{"compound": "Sr2ZnWO6", "space_group": "P21/c", "system": "interstitial H", "method": "HSE", "remark": "The perfect crystal gains by a distortion that a defect or a carrier set off in another calculation, so it is probably unstable at 0 K, and these numbers are for the undistorted form", "(+1/0) CTL above the VBM [eV]": 3.85, "(+1/0) CTL below the CBM [eV]": 0.73, "(0/−1) CTL above the VBM [eV]": 4.39, "(0/−1) CTL below the CBM [eV]": 0.20}
{"compound": "baddeleyite (zirconia)", "system": "defect pair of fluorine on the oxygen site and gallium on the zirconium site", "method": "r²SCAN", "(+1/0) CTL above the VBM [eV]": -0.10, "(0/−2) CTL above the VBM [eV]": 4.25}
{"compound": "SrHfSi3O9", "space_group": "No. 188", "system": "vacant strontium site", "method": "r²SCAN with HSE06 band edges", "remark": "further charges may be stable", "(−1/−2) CTL above the VBM [eV]": 1.83, "(−1/−2) CTL below the CBM [eV]": 4.71}
{"compound": "tetragonal scheelite bismuth vanadate", "system": "nitrogen on the oxygen site", "method": "HSE", "(+3/+2) CTL above the VBM [eV]": 1.52, "(+3/+2) CTL below the CBM [eV]": 1.77}